DFT results

| Crystal | Symmetry | Case | Functional | Remark | Result | measured |
|---|---|---|---|---|---|---|
| SrCo2O4 | Ama2 | - | r2SCAN+U | - | maximum atomic magnetic moment μ_max 2.72 Bohr magnetons; Js 0.00 T; energy of the lowest non-ferromagnetic order relative to the ferromagnetic state -263 meV per magnetic atom | - |
| antifluorite Rb2S | Fm-3m | - | GGA-PBE | - | theoretical Eg (direct) 2.311 eV | - |
| cubic Cl6TcTl2 | #225 | - | r²SCAN | - | volumetric mass density 4.96 g/cm3; decomposition energy (negative if stable) -118 meV atom⁻¹; crystal binding energy relative to isolated atoms 3.21 eV per atom | - |
| tetragonal FLuO | #129 | - | r2SCAN+rVV10 | - | volumetric mass density 9.07 g/cm3; decomposition energy (negative if stable) 110 meV atom⁻¹; crystal binding energy relative to isolated atoms 6.86 eV per atom | - |
| cubic Cl6Cs2Ge | #225 | - | GGA-PBEsol | without LO-TO splitting | highest-frequency Γ mode without LO–TO splitting 295 cm-1 | - |
| VAsBr | P3m1 | sheet, 2 layers | LDA | - | magnetic moment per atom 0.17 μB/atom | - |
| PaC | Fm-3m | - | r²SCAN | - | volume 16.4 Å³/atom | - |
| cubic TlZr3 | #223 | - | r²SCAN | - | density of states within about 0.2 eV of the Fermi energy 0.911 states/eV per atom | - |
| tetragonal CdS3Zn2 | #119 | V_{S} (q = 0) (next to 4 Zn), 30-atom simulation cell, with respect to the elemental phases | MACE-MPA-0 (machine-learned potential) | - | E_form 3.81 eV | - |
| NbWC | Pmn21 | - | GGA-PBEsol | - | longitudinal wave velocity of the polycrystalline aggregate 6.465 km/s; polycrystalline shear wave velocity 3.611 km/s; θD^el 510.2 K | - |
| CsBaF3 | Cmcm | - | r2SCAN, of the electrons alone, at long wavelengths | - | refractive index 1.483; birefringence Δn 0.027 | - |
| tetragonal LiO4ScSi | #82 | - | r²SCAN | - | E_f -3.03 eV per atom | - |
| monoclinic CrCu2InS4 | #6 | - | r²SCAN | - | volumetric mass density 4.88 g/cm3; decomposition energy (negative if stable) 71 meV atom⁻¹; crystal binding energy relative to isolated atoms 3.83 eV per atom | - |
| orthorhombic As2In3Sb | #44 | - | HSE | - | theoretical lowest direct bandgap 0.13 eV | - |
| delta-AlLiO2 | - | - | r2SCAN, of the electrons alone, at long wavelengths | - | refractive index 1.731; birefringence Δn 0.010 | AlLiO2 (phase not stated): refractive index = 1.606 (at 589 nm, along c) |
| Co6RhPd | P-6m2 | transition: Curie | PBE force theorem | - | Curie–Weiss temperature from the magnetic force theorem 1628 K; magnon bandwidth W (force theorem) 608 meV; force-theorem spin wave stiffness coefficient 639 meV Å² | - |